Calculated properties

Gd2S3-type O$_{3}$Y$_{2}$, mobile holes (h⁺); HSE06 with spin–orbit coupling; max. power factor/τ (T = 300 K) 23 ×10¹⁰ W/(m K² s); max. power factor/τ (T = 600 K) 33 ×10¹⁰ W/(m K² s); max. power factor/τ (T = 900 K) 37 ×10¹⁰ W/(m K² s)
B$_{2}$C$_{2}$Sr in I4/mcm, no. 140, free carriers (electrons); r²SCAN with spin–orbit coupling (remark: The undoped crystal's own electrons and holes change the coefficient by 10 μV/K or more up to 10¹⁸ per cm³ at 600 K and up to 10¹⁹ at 900 K, and the second set's often at heavier doping and lower temperature too. Those values, of which some even have their sign reversed, hang on the gap, and on giving electrons and holes the same relaxation time. r2SCAN usually makes a gap too narrow. HSE06 gives these bands a gap of 0.85 eV); max. power factor/τ (T = 300 K) 6.8 ×10¹⁰ W/(m K² s); max. power factor/τ (T = 600 K) 26 ×10¹⁰ W/(m K² s); max. power factor/τ (T = 900 K) 59 ×10¹⁰ W/(m K² s)
AlF$_{3}$ in Im$\bar{3}$, no. 204, mobile holes (h⁺); r²SCAN with spin–orbit coupling (remark: The holes are so heavy that they may hop rather than move in bands, which the calculation assumes); max. power factor/τ (T = 300 K) 28 ×10¹⁰ W/(m K² s); max. power factor/τ (T = 600 K) 37 ×10¹⁰ W/(m K² s); max. power factor/τ (T = 900 K) 38 ×10¹⁰ W/(m K² s)
Ga$_{2}$S$_{4}$Sr in Cccm, no. 66, mobile holes (h⁺); HSE06 with spin–orbit coupling; max. power factor/τ (T = 300 K) 18 ×10¹⁰ W/(m K² s); max. power factor/τ (T = 600 K) 36 ×10¹⁰ W/(m K² s); max. power factor/τ (T = 900 K) 50 ×10¹⁰ W/(m K² s)
wurtzite TeZn in P6$_{3}$mc, no. 186, free carriers (electrons); HSE06 with spin–orbit coupling; peak τ-scaled power factor σS²/τ at 300 K under the constraint abs(S) ≥ 100 μV K⁻¹ 1.9 ×10¹⁰ W/(m K² s); peak τ-scaled power factor σS²/τ at 600 K under the constraint abs(S) ≥ 100 μV K⁻¹ 67 ×10¹⁰ W/(m K² s)
Ba$_{2}$S$_{6}$ScTa in P2$_{1}$/c, no. 14, free carriers (electrons); r²SCAN with spin–orbit coupling (remark: The undoped crystal's own electrons and holes change the coefficient by 10 μV/K or more up to 10¹⁸ per cm³ at 900 K, and the second set's often at heavier doping and lower temperature too. Those values hang on the gap, and on giving electrons and holes the same relaxation time. r2SCAN usually makes a gap too narrow. HSE06 gives these bands a gap of 1.47 eV); max. power factor/τ (T = 300 K) 25 ×10¹⁰ W/(m K² s); max. power factor/τ (T = 600 K) 51 ×10¹⁰ W/(m K² s); max. power factor/τ (T = 900 K) 73 ×10¹⁰ W/(m K² s)
ZnPt3O6 in Cmmm, electrons; r²SCAN with spin–orbit coupling (remark: The undoped crystal's own electrons and holes change the coefficient by 10 μV/K or more up to 10²⁰ per cm³ at 600 K and up to 10²⁰ at 900 K, and the second set's often at heavier doping and lower temperature too. Those values, of which some even have their sign reversed, hang on the gap, and on giving electrons and holes the same relaxation time. r2SCAN usually makes a gap too narrow. HSE06 gives these bands a gap of 1.12 eV); max. power factor/τ (T = 300 K) 22 ×10¹⁰ W/(m K² s); max. power factor/τ (T = 600 K) 38 ×10¹⁰ W/(m K² s); max. power factor/τ (T = 900 K) 47 ×10¹⁰ W/(m K² s)
Mg2Ti3O8 in P63mc, holes; HSE06 with spin–orbit coupling; max. power factor/τ (T = 300 K) 26 ×10¹⁰ W/(m K² s); max. power factor/τ (T = 600 K) 29 ×10¹⁰ W/(m K² s); max. power factor/τ (T = 900 K) 29 ×10¹⁰ W/(m K² s)
TlC4O2F2 in P-1, electrons; r²SCAN with spin–orbit coupling; max. power factor/τ (T = 300 K) 5.0 ×10¹⁰ W/(m K² s); max. power factor/τ (T = 600 K) 11 ×10¹⁰ W/(m K² s); max. power factor/τ (T = 900 K) 13 ×10¹⁰ W/(m K² s)
CuKS in Pnma, no. 62, free carriers (electrons); r²SCAN with spin–orbit coupling; max. power factor/τ (T = 300 K) 4.8 ×10¹⁰ W/(m K² s); max. power factor/τ (T = 600 K) 15 ×10¹⁰ W/(m K² s); max. power factor/τ (T = 900 K) 30 ×10¹⁰ W/(m K² s)
Tl2SnO3 in Pnma, holes; r²SCAN with spin–orbit coupling; max. power factor/τ (T = 300 K) 17 ×10¹⁰ W/(m K² s); max. power factor/τ (T = 600 K) 24 ×10¹⁰ W/(m K² s); max. power factor/τ (T = 900 K) 29 ×10¹⁰ W/(m K² s)
H$_{3}$La in Fm$\bar{3}$m, no. 225, mobile holes (h⁺); r²SCAN with spin–orbit coupling (remark: The undoped crystal's own electrons and holes change the coefficient by 10 μV/K or more up to 10¹⁸ per cm³ at 300 K, up to 10¹⁹ at 600 K and up to 10²⁰ at 900 K, and the second set's often at heavier doping and lower temperature too. Those values hang on the gap, and on giving electrons and holes the same relaxation time. r2SCAN usually makes a gap too narrow. HSE06 gives these bands a gap of 0.21 eV); max. power factor/τ (T = 300 K) 1.9 ×10¹⁰ W/(m K² s); max. power factor/τ (T = 600 K) 4.7 ×10¹⁰ W/(m K² s); max. power factor/τ (T = 900 K) 8.2 ×10¹⁰ W/(m K² s)
BaLaAuTeSe2 in Cmcm, holes; r²SCAN with spin–orbit coupling; max. power factor/τ (T = 300 K) 6.3 ×10¹⁰ W/(m K² s); max. power factor/τ (T = 600 K) 13 ×10¹⁰ W/(m K² s); max. power factor/τ (T = 900 K) 20 ×10¹⁰ W/(m K² s)
Ag$_{2}$GeHgSTe$_{3}$ in Cm, no. 8, mobile holes (h⁺); HSE06 with spin–orbit coupling; max. power factor/τ (T = 300 K) 7.6 ×10¹⁰ W/(m K² s); max. power factor/τ (T = 600 K) 25 ×10¹⁰ W/(m K² s); max. power factor/τ (T = 900 K) 44 ×10¹⁰ W/(m K² s)
arsenopyrite-type RhSb$_{2}$, mobile holes (h⁺); r²SCAN with spin–orbit coupling (remark: The undoped crystal's own electrons and holes change the coefficient by 10 μV/K or more up to 10¹⁹ per cm³ at 300 K, up to 10²⁰ at 600 K and up to 10²⁰ at 900 K, and the second set's often at heavier doping and lower temperature too. Those values, of which some even have their sign reversed, hang on the gap, and on giving electrons and holes the same relaxation time. HSE06 gives these bands a gap of 0.14 eV); max. power factor/τ (T = 300 K) 13 ×10¹⁰ W/(m K² s); max. power factor/τ (T = 600 K) 39 ×10¹⁰ W/(m K² s); max. power factor/τ (T = 900 K) 63 ×10¹⁰ W/(m K² s)
beta-LiO$_{2}$Rh, free carriers (electrons); HSE06 with spin–orbit coupling; max. power factor/τ (T = 300 K) 24 ×10¹⁰ W/(m K² s); max. power factor/τ (T = 600 K) 56 ×10¹⁰ W/(m K² s); max. power factor/τ (T = 900 K) 75 ×10¹⁰ W/(m K² s)
corundum-type S$_{3}$Tm$_{2}$, mobile holes (h⁺); r²SCAN with spin–orbit coupling; peak τ-scaled power factor σS²/τ at 300 K under the constraint abs(S) ≥ 100 μV K⁻¹ 7.1 ×10¹⁰ W/(m K² s)
IrSe$_{2}$ in Pnma, no. 62, mobile holes (h⁺); r²SCAN with spin–orbit coupling (remark: The undoped crystal's own electrons and holes change the coefficient by 10 μV/K or more up to 10²¹ per cm³ at 300 K, up to 10²¹ at 600 K and up to 10²¹ at 900 K, and the second set's often at heavier doping and lower temperature too. Those values hang on the overlap, and on giving electrons and holes the same relaxation time. r2SCAN can close a real gap. HSE06 gives these bands no gap); max. power factor/τ (T = 300 K) 5.5 ×10¹⁰ W/(m K² s); max. power factor/τ (T = 600 K) 10 ×10¹⁰ W/(m K² s); max. power factor/τ (T = 900 K) 8.7 ×10¹⁰ W/(m K² s)
Cu$_{2}$O in Pn$\bar{3}$m, no. 224, free carriers (electrons); r²SCAN with spin–orbit coupling (remark: The undoped crystal's own electrons and holes change the coefficient by 10 μV/K or more up to 10¹⁹ per cm³ at 900 K, and the second set's often at heavier doping and lower temperature too. Those values hang on the gap, and on giving electrons and holes the same relaxation time. r2SCAN usually makes a gap too narrow. HSE06 gives these bands a gap of 1.92 eV); max. power factor/τ (T = 300 K) 4.1 ×10¹⁰ W/(m K² s); max. power factor/τ (T = 600 K) 11 ×10¹⁰ W/(m K² s); max. power factor/τ (T = 900 K) 21 ×10¹⁰ W/(m K² s)
AgAlS$_{4}$Si in I$\bar{4}$, no. 82, free carriers (electrons); HSE06 with spin–orbit coupling; max. power factor/τ (T = 300 K) 12 ×10¹⁰ W/(m K² s); max. power factor/τ (T = 600 K) 32 ×10¹⁰ W/(m K² s); max. power factor/τ (T = 900 K) 53 ×10¹⁰ W/(m K² s)
BaS$_{3}$Sn$_{2}$ in P2$_{1}$/m, no. 11, free carriers (electrons); HSE06 with spin–orbit coupling; max. power factor/τ (T = 300 K) 7.9 ×10¹⁰ W/(m K² s); max. power factor/τ (T = 600 K) 12 ×10¹⁰ W/(m K² s); max. power factor/τ (T = 900 K) 15 ×10¹⁰ W/(m K² s)
half-Heusler BiHfIr, free carriers (electrons); r²SCAN with spin–orbit coupling (remark: The undoped crystal's own electrons and holes change the coefficient by 10 μV/K or more up to 10¹⁹ per cm³ at 300 K, up to 10¹⁹ at 600 K and up to 10¹⁹ at 900 K, and the second set's often at heavier doping and lower temperature too. Those values hang on the gap, and on giving electrons and holes the same relaxation time. HSE06 gives these bands no gap); max. power factor/τ (T = 300 K) 1.2 ×10¹⁰ W/(m K² s); max. power factor/τ (T = 600 K) 3.9 ×10¹⁰ W/(m K² s); max. power factor/τ (T = 900 K) 8.4 ×10¹⁰ W/(m K² s)
ClNdTe in P4/nmm, no. 129, free carriers (electrons); HSE; max. power factor/τ (T = 300 K) 2.9 ×10¹⁰ W/(m K² s); max. power factor/τ (T = 600 K) 7.9 ×10¹⁰ W/(m K² s); max. power factor/τ (T = 900 K) 14 ×10¹⁰ W/(m K² s)
GeP$_{4}$SiZn$_{2}$ in I$\bar{4}$, no. 82, mobile holes (h⁺); HSE06 with spin–orbit coupling; max. power factor/τ (T = 300 K) 17 ×10¹⁰ W/(m K² s); max. power factor/τ (T = 600 K) 48 ×10¹⁰ W/(m K² s); max. power factor/τ (T = 900 K) 82 ×10¹⁰ W/(m K² s)